DFT results

According to r²SCAN, Ca2Ni3ZnAs4 in P-4m2 has an interband ε2 (0.5 eV) of 65, an interband ε2 (0.75 eV) of 45, an interband ε2 (1 eV) of 28, an interband ε2 (1.25 eV) of 15, an interband ε2 (1.5 eV) of 11 and an interband ε2 (2 eV) of 6.0.
At the r²SCAN+rVV10 level, Y6BiSb2Se3 in C2/m shows an interband ε2 (3 eV) of 9.6 and an interband ε2 (5 eV) of 9.3.
According to r²SCAN+rVV10, Cs2CuAmCl6 in Fm-3m has an interband ε2 (0.5 eV) of 6.0, an interband ε2 (0.75 eV) of 2.6, an interband ε2 (1 eV) of 0.25, an interband ε2 (1.25 eV) of 0.16, an interband ε2 (1.5 eV) of 0.11 and an interband ε2 (2 eV) of 0.00.
According to r²SCAN, La4Ni3Ru in Pmm2 has an interband ε2 (3 eV) of 15 and an interband ε2 (5 eV) of 6.3.